Calculated properties

Formula	Space group	Case	Method	Result
clinopyroxene InNaGe2O6	-	600 K	r²SCAN	phonon frequency below which 50% of the heat is carried for a grain size of 100 nm 62 cm⁻¹; phonon frequency below which 90% of the heat is carried for a grain size of 100 nm 263 cm⁻¹
Sr3CaLi2	P4/mmm	-	r²SCAN	phonon resistivity ρ_ph perpendicular to c at room temperature 14.63 uOhm cm; phonon-limited electrical resistivity ρ_c at room temperature 17.08 uOhm cm; λ_ep 0.185; conduction-electron mean free path at room temperature 14.58 nm
Ca6N3IBr2	P-3m1	-	r²SCAN	electron effective mass 0.61 m₀
ZnMnTiP3O12	Cc	-	r2SCAN+U	single-crystal elastic constant C44 54.9 GPa; single-crystal elastic constant C55 33.6 GPa; single-crystal elastic constant C66 18.2 GPa; single-crystal elastic constant C15 -14.3 GPa; single-crystal elastic constant C25 13.1 GPa; single-crystal elastic constant C35 32.7 GPa
CuPd6Mn	P4/mmm	-	r²SCAN	fractional change in magnetic moment per fractional change in volume 0.30; incompressibility K 169 GPa
PrNaO2	I41/amd	300 K	r²SCAN	single-grain lattice thermal conductivity κ_l (a axis, 100 nm grain) 3.9 W/(m K); phonon thermal conductivity in the b direction inside one 100 nm grain 3.9 W/(m K); lattice thermal conductivity along the c axis within a single 100 nm grain 4.1 W/(m K)
Co6MgGe6	P-62m	-	r²SCAN	ΔE_f -0.08 eV atom⁻¹
GaAgO2	Pna21	-	r²SCAN	high-frequency dielectric constant 4.77; ionic dielectric constant 5.66; refractive index 2.18; refractive index anisotropy (Δn) 0.039; sub-gap reflectivity R 0.138; electronic dipole polarizability 7.25 Å³ per formula unit